hexagonal Cu3 Ir1(10-10) surface (P63/mmc, no. 194) (13.4 Å film) was studied in HSE06, where its workfunction equals 5.07 eV.

Within r2SCAN, YRh2Ga2 (I4/mmm) is found to have a number of electrons in occupied 4p states per Ga atom of 2.3 and a Ga 4p-band center vs. E_F (occupied states) of -2.97 eV.

BaCaFe4O7 (Cc) was studied in r²SCAN+U, where its ΔE_f equals -2.10 eV per atom.

Within r2SCAN, triclinic Ge1 O10 Si3 Sr2 (P-1, no. 2) is found to have a mass per unit volume of 4.662 g cm⁻³, an average nearest-neighbor distance ⟨d_NN⟩ of 1.765 Å, a lattice parameter along the a axis of 5.397 Å, a unit-cell edge length b of 5.483 Å, a lattice parameter c of 6.717 Å and an average nearest-neighbor distance at the 7-coordinate Sr site of 2.500 Å.

tetragonal Cu2 Fe1 Ni1 (P4mm, no. 99) was studied in PET-OMat-S (machine-learned potential), where its lowest ω_opt(Γ) (< 0 if imaginary) equals 132.4 cm^-1.

triclinic Fe1 K1 Rh1 Se3 (P-1, no. 2) was studied in HSE06, where its calculated electronic band gap equals 1.30 eV.

Within r2SCAN, Rh14IrZn (Amm2) is found to have a V_zz at the Zn nucleus of -0.58 ×10²¹ V/m², an electric field gradient asymmetry η at the zinc nucleus of 0.91, an absolute value of the nuclear quadrupole coupling constant of zinc of 1.71 MHz and a highest nuclear quadrupole resonance frequency of zinc of 0.460 MHz.

Within r2SCAN, rhombohedral K3 Mn2 O8(01-12) surface (R-3m, no. 166) (O termination above K) is found to have a vertical relaxation of surface oxygen (negative towards the centre of the slab) of 0.15 Å.

trigonal Cl1 Ga1 Se1 (P3m1, no. 156) was studied in HSE06+D3, where its ΔE_f equals -0.99 eV per atom.

Within r2SCAN, trigonal La1 Ni2 Sc1 Si2 (P-3m1, no. 164) is found to have an interband ε_2 at 3 eV of 13 and an interband ε_2 at 5 eV of 8.4.

Within r2SCAN, monoclinic O6 Pd1 Se2 (P21/c, no. 14) (at 600 K) is found to have a median group velocity of heat-carrying phonons along the direction of lowest thermal conductivity of 1.8 km s⁻¹ and a median τ_ph (heat carriers, lowest-κ direction) of 13 ps.

Within HSE06+D3(BJ), Cd substituting for As in β-As2Te3 (R-3m) (1 in 14) (remark: doubtful: it includes the strain energy of another functional's geometry) is found to have an energy of substitution of -0.63 eV.

monoclinic Co1 O12 Ru2 Sr6 (C2/m, no. 12) (at 600 K) was studied in r²SCAN+U, where its κ_L ∥ a (within one 100 nm grain) equals 1.5 W/(m·K), its grain-interior phonon thermal conductivity parallel to b at 100 nm grain size equals 1.7 W/(m·K) and its grain-interior phonon thermal conductivity parallel to c at 100 nm grain size equals 1.4 W/(m·K).

hexagonal Ru3 V1 Y2 (P63/mmc, no. 194) was studied in r2SCAN, where its ħω_p (intraband, unscreened) equals 2.68 eV, its lowest plasmon energy equals 10.36 eV, its localized surface plasmon resonance quality factor −ε_1/ε_2 at 633 nm equals 0.06, its total solar absorptance of an opaque surface equals 36 %, its fraction of daylight transmitted by a 10-nm-thick film equals 15 % and its hyperbolic bandwidth equals 0.00 eV.

orthorhombic In (Fddd, no. 70) was studied in r2SCAN, where its B_0 equals 42 GPa. Experiment gives In (I4/mmm) a bulk modulus of 39.23 GPa (298 K).

Within LDA, Co4Ni (Immm) (-1.2% biaxial strain in the (100) plane) is found to have a near-Fermi-level density of states (DOS, window half-width ≈ 0.2 eV) of 1.172 states/eV per atom, an electron spin polarization in an energy window around E_F of -70.30 % and a largest atomic spin magnetic moment of 1.580 μ_B.

Within r2SCAN, orthorhombic Ge2 Y1 (Cmmm, no. 65) is found to have a (ρλ)_max (worst transport axis) of 34.8 ×10⁻¹⁶ Ω m².

Within HSE06, K2AgU3S8 (Cm) is found to have a calculated smallest valence-to-conduction band separation at the same k-point of 1.01 eV.

Within r²SCAN+rVV10, triclinic C12H22N4 (P-1, no. 2) is found to have a ΔE(VB1–VB2) of 0.92 eV.

monoclinic C12H10Br2 (C2/c, no. 15) was studied in r²SCAN+rVV10, where its 44 component of the elastic stiffness tensor in Voigt notation equals 7.9 GPa, its 55 component of the elastic stiffness tensor in Voigt notation equals 9.3 GPa, its 66 component of the elastic stiffness tensor in Voigt notation equals 2.4 GPa, its 15 component of the elastic stiffness tensor in Voigt notation equals 5.3 GPa, its 25 component of the elastic stiffness tensor in Voigt notation equals -2.2 GPa and its 35 component of the elastic stiffness tensor in Voigt notation equals 1.5 GPa.

Sr2PdTiO6 (P21/c) was studied in r2SCAN, where its m_h* along b equals 3.4 mₑ, its m_h at 4° to [100] equals 3.4 mₑ and its hole effective mass at 4° from the normal to the ab plane equals 4.6 mₑ.

Within r²SCAN+rVV10, monoclinic Cu2 Sb1 Se3 (C2/m, no. 12) is found to have a Se 4p-band center vs. E_F (occupied states) of -3.11 eV.

Within r2SCAN, trigonal Ge1 Sc4 Se7 (P-3m1, no. 164) is found to have a calculated electronic band gap of 1.20 eV.

hexagonal B1 Hf6 Sb2 (P-62m, no. 189) was studied in r2SCAN, where its (ρλ)_max (worst transport axis) equals 143 ×10⁻¹⁶ Ω m².

A-type Lu2O3 (P-3m1) was studied in r2SCAN, where its energy above the hull (EAH) equals 81 meV/atom, its cohesive energy per atom equals 7.22 eV per atom and its mass per unit volume equals 10.43 g cm⁻³. As measured, Lu2O3 (cubic, Ia-3) has a density of 9.41 g/cm³ (298 K).

Ba6La2Ga4O15 (Cc) was studied in r2SCAN, where its CBM effective mass equals 0.48 mₑ.

Mg2Ni7 (C2/m) was studied in r2SCAN, where its mass per unit volume equals 6.97 g cm⁻³, its energy relative to competing phases equals 53 meV/atom, its cohesive energy per atom equals 4.06 eV per atom and its D(E_F) equals 0.78 per eV per atom.

Within r²SCAN+rVV10, monoclinic Br5 In1 Pb1 Zn1 (C2/c, no. 15) is found to have a V_zz at the In nucleus of 6.33 ×10²¹ V/m², an electric field gradient asymmetry η at the indium nucleus of 0.51, an absolute value of the nuclear quadrupole coupling constant of indium of 118 MHz and a highest nuclear quadrupole resonance frequency of indium of 19.3 MHz.

orthorhombic Mg1 Pb2 S5 Sn2 (Imm2, no. 44) (on the lattice of MgPb2Sn2Se5) was studied in PBEsol, where its lowest ω_opt(Γ) (< 0 if imaginary) equals -116.8 cm^-1.

Within HSE06, orthorhombic O6 Pb1 Ti2 (Pbcn, no. 60) is found to have a ΔE_f of -2.36 eV per atom.

tetragonal Ni3 Pt4 (I4/mmm, no. 139) was studied in r2SCAN, where its maximum on-site magnetic moment equals 1.03 μ_B, its magnetization equals 0.53 T, its magnitude of the spin polarisation P at the Fermi energy equals 56 % and its energy change from FM to the most stable non-FM ordering equals 7 meV per magnetic atom.

The N–Sr complex (N_{O}–Sr_{La}) in hexagonal La2O3 (P-3m1, no. 164) was studied in PBE0 (remark: the host may rearrange around N_O–Sr_La(+2); the host may rearrange around N_O(+3); N_O(+3) may not be converged), where its pair binding energy (isolated defects minus complex) for N_{O}^••• + Sr_{La}′ → (N_{O}–Sr_{La})^•• equals 0.75 eV.